CaAuZn2Si (I4mm), -1.2% [100] uniaxial strain by PET-OMAD-S (machine-learned potential) => minimum optical phonon frequency ω_min at the Γ point (imaginary modes negative) 93.25 cm^-1